Computed values

formula & space group & theory & remark & result \\
\hline
Cd$_{2}$Hg$_{2}$S$_{3}$Se & Pmm2 & Stillinger-Weber (force field) & - & volume of the unit cell (8 atoms) 205.5 Å³; volume per atom 25.68 Å³ \\
Y$_{2}$CuAgO$_{4}$ & P-6m2 & LDA & - & volume of the unit cell (Z = 1) 122.1 Å³ \\
LaLuTa$_{2}$O$_{8}$ & C2 & r2SCAN+D3(BJ) & - & volume of the unit cell 304.7 Å³; number of atoms in the cell 24; volume per atom 12.70 Å³ \\
La$_{2}$Ni$_{2}$O$_{7}$ & Fd-3m & HSE06 & - & volume of the unit cell (Z = 8) 1050 Å³ \\
NbMo$_{3}$ & P4/mmm & PBE & - & volume of the unit cell (4 atoms) 65.09 Å³ \\
Ti$_{2}$NiAg & P4mm & HSE06 & - & volume of the unit cell 60.57 Å³; number of atoms in the cell 4; volume per atom 15.14 Å³ \\
LuGaAl$_{2}$O$_{6}$ & R3 & MACE-MPA-0 (machine-learned potential) & - & volume of the unit cell (hexagonal axes, Z = 3) 299.8 Å³ \\
Dy$_{8}$Rh$_{5}$C$_{12}$ & C2/m & r2SCAN & - & volume of the unit cell (Z = 2) 724.0 Å³ \\
SnGeSi & C2/m & PBEsol & - & volume of the unit cell (Z = 4) 303.1 Å³ \\
TiNb & Pm-3m & r2SCAN & - & volume of the unit cell 35.42 Å³; number of atoms in the cell 2 \\
Sr2AsF & R-3m & PBEsol & - & volume of the unit cell (hexagonal axes) 301.4 Å³; number of formula units Z 3 \\
Li$_{3}$WAl$_{4}$ & Im-3m & r2SCAN & - & volume of the unit cell (Z = 2) 233.9 Å³; volume per atom 14.62 Å³ \\
RbTcF$_{6}$ & Fm-3m & LDA & - & volume of the unit cell 748.6 Å³; number of atoms in the cell 32 \\
Ca2AlNbO6 & P21/c & PBE0 & - & volume of the unit cell (Z = 2) 220.4 Å³ \\
cesium hydrogen sulfide & P2$_{1}$/m & HSE06 & - & volume of the unit cell 191.4 Å³; number of atoms in the cell 6 \\
AlGaSe$_{3}$ & Cc & PBEsol & - & volume of the unit cell 548.4 Å³; number of atoms in the cell 20 \\
Na2YScS4 & P2/m & r2SCAN & - & volume of the unit cell (Z = 1) 171.3 Å³ \\
antimonyl chloride & P4/nmm & BLYP+D3 & - & volume of the unit cell 116.5 Å³; number of atoms in the cell 6 \\
TaV$_{2}$W$_{3}$ & Cmmm & SevenNet-l3i5 (machine-learned potential) & - & volume of the unit cell 188.1 Å³; number of formula units Z 2 \\
NdAu2Sn2 & I4/mmm & PBEsol & - & volume of the unit cell (10 atoms) 238.0 Å³ \\
Hf$_{2}$OSe & R3m & r2SCAN & - & volume of the unit cell (hexagonal axes, 12 atoms) 184.2 Å³ \\
LiZr$_{2}$Zn$_{3}$ & P4$_{3}$32 & r2SCAN & - & volume of the unit cell 402.2 Å³; number of formula units Z 4; volume per atom 16.76 Å³ \\
HfN & F-43m & PBE & - & volume of the unit cell (Z = 4) 117.1 Å³; volume per atom 14.64 Å³ \\
Pb3O4 & P-1 & r2SCAN+rVV10 & - & volume of the unit cell (Z = 2) 246.3 Å³ \\
Rb3K3Hg3TeSe2 & Imm2 & r2SCAN & - & volume of the unit cell (Z = 2) 834.8 Å³ \\
PdAgN$_{2}$ & P6$_{3}$/mmc & LDA & - & volume of the unit cell 95.76 Å³; number of atoms in the cell 8; volume per atom 11.97 Å³ \\
Co5Ni4Rh & P1 & r2SCAN & - & volume of the unit cell 110.4 Å³; number of atoms in the cell 10 \\
Li$_{4}$AlGa$_{3}$C$_{4}$ & P-43m & PBEsol & doubtful & volume of the unit cell 119.3 Å³; number of formula units Z 1; volume per atom 9.944 Å³ \\
BaCo$_{2}$GeSi & I4mm & r2SCAN & - & volume of the unit cell (10 atoms) 191.2 Å³ \\
ZrSe & P4/nmm & vdW-DF3-opt1 & - & volume of the unit cell 79.33 Å³; number of atoms in the cell 4 \\
rock-salt cadmium telluride & Fm-3m & MACE-MPA-0 (machine-learned potential) & - & volume of the unit cell (8 atoms) 231.9 Å³ \\
AlBN$_{2}$ & P-6m2 & rVV10 & - & volume of the unit cell (Z = 1) 50.30 Å³ \\